DFT-r2SCAN predicts that the 119Sn Mössbauer spectrum of In2La3NiRh2Sn in Amm2, No. 38 has a Sn Mössbauer isomer shift with respect to CaSnO3 or SnO2 of 1.79 mm/s, a quadrupole splitting (QS) at the Sn site of 0.84 mm/s, an electric field gradient V_zz at Sn of -9.20 ×10²¹ V/m² and a η of the EFG at Sn of 0.80. DFT-r2SCAN gives the (010) surface of In2SnMoO8 in Cmmm (10.4 Å film) an E_surf of 0.42 J/m2. DFT-r2SCAN predicts that the (010) surface of AuLa2Mg4Ni in Amm2, No. 38 (11.0 Å thick layer) has a mean nearest-neighbor separation of 2.732 angstrom, a film thickness (nucleus to nucleus) of 8.927 angstrom and a closest atom–atom distance of 2.419 angstrom. r2SCAN+rVV10 gives H8N2O13P4Ti in P-1, No. 2 a C45 of -5.7 GPa, a C46 of -2.1 GPa and a C56 of 9.6 GPa. r2SCAN+rVV10 predicts that Ce2LaNa3S6 in C2/m, No. 12 has a NN Ce–S separation of 2.86 angstrom, a NN La–S separation of 2.89 angstrom and a NN Na–S separation of 2.94 angstrom. r2SCAN with HSE06 band edges predicts that a Ta2C/N-terminated diamond(111) Schottky contact (remark: this method failed its lab check) has a Φ_Bn of 3.45 eV and a Φ_Bp of 1.84 eV. DFT (LDA) predicts that Bi2SnSr2 in Cmc21, No. 36 has a bulk modulus B_0 of 33 GPa. r2SCAN+rVV10 predicts that C12H22N6O10 in P-1 has a C44 of 3.7 GPa, a C55 of 8.5 GPa, a C66 of 7.7 GPa, a C14 of 3.2 GPa, a C15 of 5.7 GPa and a C16 of 8.9 GPa. r2SCAN+SOC predicts that the (100) surface of Bi7La3 in Cmmm, No. 65 (9.7 Å thick layer) has a workfunction of 3.93 eV. As measured, Ga2O3 (R-3c) has a smallest direct gap of 5.3 eV (α (corundum)) and a band gap of 5.1 eV (α, corundum). GW (G0W0@r2SCAN) predicts that corundum-type gallium sesquioxide has a computed lowest direct bandgap of 5.49 eV, a VBM quasiparticle weight Z of 0.79, a quasi-particle pole strength at the conduction band bottom of 0.85, a computed band gap with SOC of 5.22 eV and a computed smallest same-k valence-to-conduction gap with SOC of 5.49 eV. HISS+SOC predicts that CsKO4Os in I-4, No. 82 has a C33 of 19.46 GPa, a C44 of 2.54 GPa, a Poisson's ratio (Hill) of 0.378, a polycrystalline P-wave velocity of 2.347 km s⁻¹, a speed of sound (shear waves, polycrystal) of 1.039 km s⁻¹ and a Θ_D (elastic) of 117.8 K. DFT-r2SCAN predicts that CuNi2Si in Fm-3m, No. 225 has a shear modulus of 39.0 GPa, an E of 111 GPa, a Poisson's ratio of 0.42, a crystal density of 8.09 g/cc, a bulk modulus (K) of 218 GPa and an elastic anisotropy (universal index) of 38. DFT-r2SCAN gives BiSbSc2 in R-3m, No. 166 a heat of formation of -1.00 eV per atom. DFT-HSE06 gives AuGeTb in P63mc, No. 186 (remark: 4f levels left out) a computed energy band gap of 0.00 eV. rVV10 predicts that AgBr6CuIr in R3, No. 146 ((0001) in-plane biaxial strain of -2.4%) (remark: doubtful: the smearing may have much effect on the result) has a spin polarization P close to the Fermi level of -42.96 % and a maximum site-projected spin moment of 0.314 μB. HSE06 + SOC predicts that CuHgInTe3 in Cm, No. 8 has a σ/τ in the direction of maximum conductivity at zero doping and T = 300 K of 0.0012 ×10¹⁸ per Ω m s, a σ/τ in the direction of maximum conductivity at zero doping and T = 600 K of 0.088 ×10¹⁸ per Ω m s, a σ/τ in the direction of maximum conductivity at zero doping and T = 900 K of 0.45 ×10¹⁸ per Ω m s, an undoped electrical conductivity normalised by relaxation time τ (second principal axis, 300 K) of 0.0011 ×10¹⁸ per Ω m s, an undoped electrical conductivity normalised by relaxation time τ (second principal axis, 600 K) of 0.082 ×10¹⁸ per Ω m s and an undoped electrical conductivity normalised by relaxation time τ (second principal axis, 900 K) of 0.42 ×10¹⁸ per Ω m s. DFT-r2SCAN gives ScCu2AgGa2 in P-3m1 a n(Sc 3d) per atom summed over filled states of 2.0, a barycentre of the filled part of the Sc 3d band referenced to the Fermi energy of -2.08 eV, a n(Cu 3d) per atom summed over filled states of 9.7, a barycentre of the filled part of the Cu 3d band referenced to the Fermi energy of -3.32 eV, a n(Ag 4d) per atom summed over filled states of 9.7 and a barycentre of the filled part of the Ag 4d band referenced to the Fermi energy of -5.39 eV. DFT-r2SCAN predicts that B4HoNb in P6/mmm, No. 191 has a crystal density of 8.09 g/cc, a decomposition energy ΔE_d (compound minus competing phases) of -92 meV per atom and an electronic density of states at the Fermi level N(E_F) of 0.16 per eV per atom. vdW-DF2 gives Al2NP in P3m1 a bulk modulus B_0 of 102 GPa. r2SCAN+U gives Cr3Fe2Li4O16Ti3 in P1, No. 1 a NN Li–O separation of 1.75 angstrom, a NN Cr–O separation of 1.86 angstrom, a NN Ti–O separation of 1.88 angstrom and a NN Fe–O separation of 1.97 angstrom. DFT-r2SCAN predicts that Zn2Zr3 in P4/mmm, No. 123 has a ρλ along the worst axis of 80.6 ×10⁻¹⁶ Ω m². r2SCAN+rVV10 shifted to the HSE06 gap predicts that CuHO6P2 in C2/c, No. 15 has a direct optical absorption onset E_onset at 1 μm⁻¹ of 4.20 eV, a computed offset of the absorption onset above the band gap of 0.39 eV, a direct optical absorption onset E_onset at 10 μm⁻¹ of 5.15 eV, a coefficient of direct absorption for 589 nm light of 0.00 per μm and an ideal solar cell efficiency for a 0.5 μm thick absorber with direct absorption only of 0.0 %. DFT-r2SCAN predicts that Ba3Rh2Ga4 in C2/m has an electric field gradient V_zz at Rh of 3.88 ×10²¹ V/m² and a η of the EFG at Rh of 0.28. r2SCAN+rVV10 gives MgMnTe2 in P-4m2 a phonon contribution to the Helmholtz free energy (T = 50 K) of 25 meV per atom, a phonon contribution to the Helmholtz free energy (T = 100 K) of 19 meV per atom, a phonon contribution to the Helmholtz free energy (T = 200 K) of -7 meV per atom, a phonon contribution to the Helmholtz free energy (T = 298 K) of -44 meV per atom, a phonon contribution to the Helmholtz free energy (T = 600 K) of -200 meV per atom and a phonon contribution to the Helmholtz free energy (T = 1000 K) of -466 meV per atom.